Within DFT (PBEsol), GaCdPSe [R3m] is found to have a bulk modulus B0 of 66 GPa.
Within r²SCAN+rVV10, C4H2CdN2O2 [C2/c] is found to have a bulk modulus B0 of 43 GPa.